[r²SCAN] SrCuO6I in P312, No. 149: volume of the unit cell = 123.2 Å³, number of atoms in the cell = 9
[MS1] La2GaSn2Ge in P-6m2, No. 187: unit cell volume (Z = 1) = 158.4 Å³
[r²SCAN] Ti9GeO20 in C2/m, No. 12: unit cell volume = 618.0 Å³, number of atoms in the cell = 60, volume per atom = 10.30 Å³
[GGA-PBE] TaNbC2 in P4/mmm, No. 123: cell volume (4 atoms) = 44.58 Å³
[r²SCAN] WMnB in P-62m, No. 189: cell volume = 94.95 Å³, number of atoms in the cell = 9
[vdW-DF3-opt2] GaAlPSb in P3m1, No. 156: unit-cell volume = 98.35 Å³, number of formula units Z = 1
[MACE-MPA-0+D3(BJ) (machine-learned potential)] fergusonite DyNbO4: volume of the conventional unit cell = 300.1 Å³, number of formula units Z = 4, volume per atom = 12.50 Å³
[r2SCAN+U] Fe2TaO5 in P-1: unit cell volume (16 atoms) = 181.6 Å³
[r²SCAN] Ga2GeO5 in Pnnm, No. 58: conventional cell volume (32 atoms) = 393.0 Å³
[HSE] Te in Pm-3m: volume of the unit cell = 31.54 Å³, number of atoms in the cell = 1
[GGA-PBEsol] La2Cu2S5 in P42/m: volume of the conventional unit cell (18 atoms) = 383.3 Å³
[GGA-PBEsol] LiHgPO4 in Pnma: cell volume V = 338.3 Å³, number of atoms in the cell = 28